DFT results

crystal & space group & functional & result \\
\hline
chalcopyrite ZnGeSb2 & I-42d, tetragonal & DFT-PBEsol & cell volume (16 atoms) 449.1 Å³ \\
Ni1 Pd2 Si2 W1 & P3m1, trigonal & DFT-PBEsol & cell volume (Z = 1) 79.74 Å³ \\
WMoO6 & P4/nmm & DFT-PBEsol & cell volume 223.0 Å³; number of formula units Z 2; volume per atom 13.94 Å³ \\
InZn3GaSe6 & R3m & HSE06+D3(BJ) & cell volume (hexagonal axes) 760.3 Å³; number of formula units Z 3 \\
Cd2 Hf1 & Fd-3m, cubic & DFT-r2SCAN & cell volume (Z = 8) 494.3 Å³ \\
Hf3Ir & Pm-3n & PET-MAD-S 1.6 (machine-learned potential) & cell volume (Z = 2) 153.3 Å³ \\
PdAs2O6 (palladium metaarsenate) & P-31m, trigonal & DFT-r2SCAN & cell volume 95.13 Å³; number of atoms in the cell 9 \\
TiSi & Cmmm & DFT-PBE & cell volume (Z = 2) 58.52 Å³ \\
Ag5 Al1 Pd3 & Imm2, orthorhombic & DFT-r2SCAN & cell volume (Z = 2) 289.8 Å³ \\
PrRu4P12 & Im-3 & r2SCAN+rVV10 & cell volume 523.9 Å³; number of formula units Z 2 \\
Hg2CdTe3 & C2 & DFT-PBE & cell volume (Z = 2) 400.1 Å³ \\
LiI & P63mc & DFT-r2SCAN & cell volume (Z = 2) 132.0 Å³; volume per atom 32.99 Å³ \\